Calculated properties

| Compound | Space group | Case | Theory | Result |
|---|---|---|---|---|
| KRhGeS4 | Imma | on the lattice of AgRhGeS4 | DFT-r2SCAN | mean distance to the nearest neighbour 2.360 Å; mean distance from the K site to its 4 nearest neighbours 2.565 Å |
| Hf3Ti2Pt3 | P63/mcm | neutral B interstitial, 32-atom cell, μ_i = μ_i(pure element) | DFT-r2SCAN | formation energy -0.56 eV |
| Rb2CdPb | Cmcm | - | HSE06+D3 | bulk modulus in HSE06 15 GPa; shear modulus in HSE06 8 GPa; Young's modulus in HSE06 21 GPa; mean sound speed 1.4 km/s; shear modulus of the softest plane and direction 4.7 GPa |
| In4S4TeSe | Imm2 | under +4.5% shear between [010] and [001] | DFT-PBEsol | lowest optical phonon at the zone centre (negative if imaginary) 32.13 cm⁻¹; mean electronic relative permittivity 5.648; long-wavelength refractive index (mean over directions) 2.377 |
| Mg2SiTe4 | I-42m | - | r2SCAN+rVV10 | formation energy -0.59 eV/atom |
| SrPt2Zn3 | P6/mmm | - | DFT-r2SCAN | states at Fermi level with spin-orbit coupling 0.38 per eV per atom |
| CrTa4Se4 | Pbam | - | r2SCAN+rVV10 | mean Bader charge (Cr) -0.47 e; mean Bader charge (Ta) 1.07 e; mean Bader charge (Se) -0.96 e |
| AuI | P42/ncm | electrons | HSE06 + SOC | Seebeck coefficient at 300 K (doping 1e+18 per cm³) -573 μV/K; Seebeck coefficient at 300 K (doping 1e+19 per cm³) -376 μV/K; Seebeck coefficient at 300 K (doping 1e+20 per cm³) -190 μV/K; Seebeck coefficient at 300 K (doping 1e+21 per cm³) -60 μV/K |